r2SCAN+D4 gives C14H4Te12 [P21] a computed minimum direct energy gap of 0.801 eV. r2SCAN+rVV10 gives Pt2TiSiS6 [C2/m] a density of 5.28 g/cm³, an energy above the lowest-energy combination of other phases of 148 meV atom⁻¹ and an atomization energy per atom of 4.78 eV/atom. DFT-r2SCAN gives potassium heptafluoroprotactinate(V) [C2/c] (remark: without LO-TO splitting) a highest Γ-point phonon frequency of 543 cm^-1. DFT-r2SCAN predicts that Zr2PdPt5 [Pbam] has a principal EFG component V_zz at the Zr site of -0.72 ×10²¹ V/m², a Zr quadrupolar asymmetry parameter η_Q of 0.37, a magnitude of e²qQ/h at the Zr site of 3.09 MHz, a highest Zr NQR frequency of 0.902 MHz, a principal EFG component V_zz at the Pd site of -6.59 ×10²¹ V/m² and a Pd quadrupolar asymmetry parameter η_Q of 0.05. r2SCAN+rVV10 gives RbHg2AlSe4 [I222] an electron density-of-states effective mass of 0.26 m₀, an effective conduction band density of states (300 K) of 3.3e+18 cm^-3, an energy separation to the next conduction band of 2.67 eV, a m_h of 1.4 m₀, a hole DOS effective mass of 1.3 m₀ and an effective valence band density of states (300 K) of 3.7e+19 cm^-3. DFT-r2SCAN gives KNaLiSb [R3m] an electron effective mass of 0.17 m₀. DFT-r2SCAN gives Ta2Nb3 [I4/mmm] a net magnetization of 0.00 μB/atom. r2SCAN+D3(BJ) predicts that C3H5NTe2 [P-1] (on the lattice of C3H5NSe2) (remark: without LO-TO splitting) has a highest Γ-point phonon frequency of 3144 cm^-1. r2SCAN+rVV10 gives GaSiAsO5 [R3] an atomic volume of 13.6 Å³/atom. r2SCAN+rVV10 gives wurtzite CdSe [P63mc] a specific heat c_v at 298 K of 0.251 J g⁻¹ K⁻¹. rVV10 gives C16H4Cl4P4 [P-1] (at 1.5 GPa) an atomic volume of 13.4 Å³/atom. r2SCAN+U gives alpha-copper(II) iodate a density of 5.19 g/cm³ and an energy above the lowest-energy combination of other phases of -60 meV atom⁻¹. As measured, Cu(IO3)2 (P21) has a density of 5.275 g/cm³ (α, monoclinic).